compound	space group	case	theory	remark	result
In1 K1 O6 Te2	Pnma	at the r2SCAN geometry	PBE0	-	computed electronic band gap 4.8 eV
N-melilite (Y2Si3O3N4)	-	-	DFT-r2SCAN	-	per-axis rms displacement of Y atoms from equilibrium at 0 K 0.037 Å; per-axis rms displacement of Si atoms from equilibrium at 0 K 0.039 Å; per-axis rms displacement of O atoms from equilibrium at 0 K 0.054 Å; per-axis rms displacement of N atoms from equilibrium at 0 K 0.054 Å
Rh1 S5 Y6	C2/m	-	DFT-r2SCAN	-	K_0 85 GPa
Ag1 Se4 Sn2 Y1	P2/m	-	r2SCAN+rVV10	-	electric field gradient V_zz at Ag 2.23 ×10²¹ V/m²; quadrupole asymmetry parameter for silver 0.01; electric field gradient V_zz at Y -2.02 ×10²¹ V/m²; quadrupole asymmetry parameter for yttrium 0.48
Ni4FeS4	I-42m	-	DFT-r2SCAN	metallic, and in good metals electrons carry most of the heat	bulk-to-shear modulus ratio 2.33; v_l 5.36 km/s; shear wave velocity 2.80 km/s; mean sound velocity v_m 3.13 km/s; Debye temperature θ_D 379 K; minimum phonon thermal conductivity 1.0 W m-1 K-1
Cr2 Mn1 Te6 Tl2	C2/m	-	r2SCAN+rVV10	-	computed E_gap with SO coupling 0.00 eV
CrNi8	I4/mmm	-	DFT-r2SCAN	-	computed electronic band gap 0.0 eV
C1 Ge3 Pb1 Si3	Amm2	biaxial ε_∥ = +0.75%, (010) plane	DFT-r2SCAN	-	cell parameter a 3.706 Å; lattice constant b 8.243 Å; unit-cell parameter c 10.17 Å; crystallographic density D_x 5.573 g/cm3; average distance from each atom to its closest neighbor 2.250 Å; d_min(Si–first shell) 1.947 Å